Computed values

| formula | symmetry | method | result |
|---|---|---|---|
| MgAg6Ga4 | P-6m2 | r2SCAN | interband imaginary permittivity ε″ at 0.5 eV 102; interband imaginary permittivity ε″ at 0.75 eV 69; interband imaginary permittivity ε″ at 1 eV 31; interband imaginary permittivity ε″ at 1.25 eV 19; interband imaginary permittivity ε″ at 1.5 eV 20; interband imaginary permittivity ε″ at 2 eV 12 |
| SrRh2As2 | I4/mmm | r2SCAN | interband imaginary permittivity ε″ at 3 eV 9.8; interband imaginary permittivity ε″ at 5 eV 6.8 |
| Mg6PdPt | R-3m | r2SCAN | interband imaginary permittivity ε″ at 3 eV 8.2; interband imaginary permittivity ε″ at 5 eV 2.9 |
| MgTaN2 | P4/mmm | r2SCAN | interband imaginary permittivity ε″ at 0.5 eV 2.7; interband imaginary permittivity ε″ at 0.75 eV 3.4; interband imaginary permittivity ε″ at 1 eV 1.2; interband imaginary permittivity ε″ at 1.25 eV 0.59; interband imaginary permittivity ε″ at 1.5 eV 0.35; interband imaginary permittivity ε″ at 2 eV 0.19 |
| MgNiGa6 | R-3m | r2SCAN | interband imaginary permittivity ε″ at 3 eV 17; interband imaginary permittivity ε″ at 5 eV 4.2 |
| La2Sc3 | R-3m | r2SCAN | interband imaginary permittivity ε″ at 0.5 eV 86; interband imaginary permittivity ε″ at 0.75 eV 68; interband imaginary permittivity ε″ at 1 eV 52; interband imaginary permittivity ε″ at 1.25 eV 42; interband imaginary permittivity ε″ at 1.5 eV 36; interband imaginary permittivity ε″ at 2 eV 21 |
| Sr2Ir2GaSi | P4mm | r2SCAN | interband imaginary permittivity ε″ at 0.5 eV 2.1; interband imaginary permittivity ε″ at 0.75 eV 2.4; interband imaginary permittivity ε″ at 1 eV 15; interband imaginary permittivity ε″ at 1.25 eV 28; interband imaginary permittivity ε″ at 1.5 eV 22; interband imaginary permittivity ε″ at 2 eV 12 |
| LaMg5Ag4 | P4/mmm | r2SCAN | interband imaginary permittivity ε″ at 3 eV 4.6; interband imaginary permittivity ε″ at 5 eV 2.9 |
| Nb2WZn | P4/mmm | r2SCAN | interband imaginary permittivity ε″ at 0.5 eV 53; interband imaginary permittivity ε″ at 0.75 eV 43; interband imaginary permittivity ε″ at 1 eV 49; interband imaginary permittivity ε″ at 1.25 eV 45; interband imaginary permittivity ε″ at 1.5 eV 40; interband imaginary permittivity ε″ at 2 eV 32 |
| YAgIn | P63/mmc | r2SCAN | interband imaginary permittivity ε″ at 0.5 eV 17; interband imaginary permittivity ε″ at 0.75 eV 16; interband imaginary permittivity ε″ at 1 eV 21; interband imaginary permittivity ε″ at 1.25 eV 17; interband imaginary permittivity ε″ at 1.5 eV 18; interband imaginary permittivity ε″ at 2 eV 11 |
| Mg2AgGa2 | P4/mbm | r2SCAN | interband imaginary permittivity ε″ at 3 eV 12; interband imaginary permittivity ε″ at 5 eV 3.5 |
| MgTa5Ir6 | Immm | r2SCAN | interband imaginary permittivity ε″ at 3 eV 23; interband imaginary permittivity ε″ at 5 eV 15 |
| MgPd2Zn3 | C2/c | r2SCAN | interband imaginary permittivity ε″ at 3 eV 10; interband imaginary permittivity ε″ at 5 eV 5.4 |
| Sr2Pt3GeSi4 | P-4m2 | r2SCAN | interband imaginary permittivity ε″ at 3 eV 7.6; interband imaginary permittivity ε″ at 5 eV 7.8 |
| TiVZn2 | P4/mmm | r2SCAN | interband imaginary permittivity ε″ at 0.5 eV 56; interband imaginary permittivity ε″ at 0.75 eV 42; interband imaginary permittivity ε″ at 1 eV 40; interband imaginary permittivity ε″ at 1.25 eV 31; interband imaginary permittivity ε″ at 1.5 eV 23; interband imaginary permittivity ε″ at 2 eV 21 |
| Nb5PdPt4 | P4/mmm | r2SCAN | interband imaginary permittivity ε″ at 0.5 eV 40; interband imaginary permittivity ε″ at 0.75 eV 31; interband imaginary permittivity ε″ at 1 eV 31; interband imaginary permittivity ε″ at 1.25 eV 37; interband imaginary permittivity ε″ at 1.5 eV 41; interband imaginary permittivity ε″ at 2 eV 31 |
| La5CO4 | I4/m | r2SCAN | interband imaginary permittivity ε″ at 3 eV 2.6; interband imaginary permittivity ε″ at 5 eV 2.8 |
| Zr3Zn | Pmma | r2SCAN | interband imaginary permittivity ε″ at 3 eV 16; interband imaginary permittivity ε″ at 5 eV 8.5 |
| Sc4CSe2 | Cmmm | r2SCAN | interband imaginary permittivity ε″ at 0.5 eV 26; interband imaginary permittivity ε″ at 0.75 eV 20; interband imaginary permittivity ε″ at 1 eV 16; interband imaginary permittivity ε″ at 1.25 eV 12; interband imaginary permittivity ε″ at 1.5 eV 9.0; interband imaginary permittivity ε″ at 2 eV 7.1 |
| Cu3Au-type TiZn3 | - | r2SCAN | interband imaginary permittivity ε″ at 3 eV 12; interband imaginary permittivity ε″ at 5 eV 18 |
| Pt2Zn4GaAl | P-6m2 | r2SCAN | interband imaginary permittivity ε″ at 0.5 eV 25; interband imaginary permittivity ε″ at 0.75 eV 16; interband imaginary permittivity ε″ at 1 eV 14; interband imaginary permittivity ε″ at 1.25 eV 7.3; interband imaginary permittivity ε″ at 1.5 eV 7.0; interband imaginary permittivity ε″ at 2 eV 16 |
| NiRu4Ir | Amm2 | r2SCAN | interband imaginary permittivity ε″ at 3 eV 30; interband imaginary permittivity ε″ at 5 eV 7.9 |
| LaIn3 | I4/mmm | r2SCAN | interband imaginary permittivity ε″ at 3 eV 7.6; interband imaginary permittivity ε″ at 5 eV 6.5 |
| Hf2CuSi2 | C2/m | r2SCAN | interband imaginary permittivity ε″ at 0.5 eV 38; interband imaginary permittivity ε″ at 0.75 eV 25; interband imaginary permittivity ε″ at 1 eV 21; interband imaginary permittivity ε″ at 1.25 eV 25; interband imaginary permittivity ε″ at 1.5 eV 27; interband imaginary permittivity ε″ at 2 eV 18 |